Calculated properties

At the r2SCAN+rVV10 level, monoclinic Tl2YAuS3 in #15 shows a unit-cell volume (Z = 4) of 728.3 Å³.
According to PET-MAD-S 1.6+D3(BJ) (machine-learned potential), Ag3NbS4 in P-43m has a unit-cell volume of 217.4 Å³, a number of atoms in the cell of 8 and a volume per atom of 27.18 Å³.
According to r2SCAN, monoclinic AgHf2O3(BO3) in #11 has a unit-cell volume of 262.8 Å³, a number of atoms in the cell of 20 and a volume per atom of 13.14 Å³.
At the r2SCAN level, Tl2ClI in R-3m shows a unit-cell volume (hexagonal axes, 12 atoms) of 456.3 Å³.
At the PBEsol level, tetragonal AgCuAl2S4 in #121 shows a unit-cell volume of 308.9 Å³ and a number of formula units Z of 2.
According to HISS, orthorhombic IrCuO4 in #65 (remark: doubtful) has a unit-cell volume (Z = 2) of 118.8 Å³.
According to r2SCAN, Na4Cu2I5Cl in C2/m has a unit-cell volume of 689.6 Å³, a number of formula units Z of 2 and a volume per atom of 28.73 Å³.
According to PET-OMat-S (machine-learned potential), Co2Si-type Pd2Sn has a unit-cell volume of 207.3 Å³ and a number of formula units Z of 4.